Calculated properties

V5MoSb2 [P-4m2]; r2SCAN; elastic constant (C11): 369 GPa; elastic constant (C12): 111 GPa; elastic constant (C13): 112 GPa; elastic constant (C33): 359 GPa; elastic constant (C44): 80.8 GPa; elastic constant (C66): 89.1 GPa